{"compound": "CdInSbTe", "space_group": "R3m", "method": "strained cells' levels (r²SCAN, without spin-orbit coupling)", "hole deformation potential [eV]": 2.4}
{"compound": "indium gallium nitride InGa5N6", "space_group": "Pmc21", "system": "temperature: 300, bands: hse06, carriers: holes, doping: 19", "method": "strained cells' levels (r²SCAN, without spin-orbit coupling)", "hole deformation potential [eV]": 2.1}
{"compound": "intermetallic Ba3Bi4", "space_group": "P213", "system": "temperature: 300, bands: hse06, carriers: holes, doping: 19", "method": "strained cells' levels (r²SCAN, without spin-orbit coupling)", "hole deformation potential [eV]": 1.0}
{"compound": "silver tantalum telluride Ag3TaTe4", "space_group": "P-43m", "system": "temperature: 600, bands: hse06, carriers: holes, doping: 19", "method": "strained cells' levels (r²SCAN, without spin-orbit coupling)", "hole deformation potential [eV]": 1.2}
{"compound": "CdGaSbS", "space_group": "Pmn21", "system": "temperature: 300, bands: hse06, carriers: holes, doping: 19", "method": "strained cells' levels (r²SCAN, without spin-orbit coupling)", "hole deformation potential [eV]": 3.0}